Calculated properties

| Compound | Symmetry | Theory | Result |
|---|---|---|---|
| Zn2Cu2Ca3As4 | #164 | r²SCAN | valence-band hole effective mass within the ab plane 0.17 m_0; hole effective mass along the c axis 2.3 m_0 |
| HgLaRbSe3 | #63 | r²SCAN+rVV10 | b-axis hole effective mass 1.3 m_0; hole effective mass along a 1.3 m_0; hole effective mass along the c axis 3.0 m_0 |